| Formula | Symmetry | Theory | Gap slope with pressure [meV/GPa] | Calculated gap slope with log volume [eV] | Calculated least direct gap slope with log volume [eV] | Log moment slope with log volume | Hydrostatic bulk modulus [GPa] |
|---|---|---|---|---|---|---|---|
| Bi3MnS6 | P21/m | r2SCAN | 12.1 | -0.36 | -0.41 | 0.14 | 29.5 |